DFT results

When monoclinic Cs<sub>6</sub>InAs<sub>3</sub> [P2<sub>1</sub>/m] is calculated with r2SCAN+rVV10, the shear modulus is 9.8 GPa, the Young's modulus is 24.8 GPa, the Poisson ratio is 0.26, the density is 4.84 g/cm³, the hydrostatic bulk modulus is 17.5 GPa and the universal anisotropy index is 0.32.

We ran r2SCAN meta-GGA on orthorhombic La<sub>3</sub>Fe<sub>2</sub>Cu<sub>2</sub>Si<sub>4</sub> [Immm] and found that its states at the Fermi level is 0.49 per eV per atom.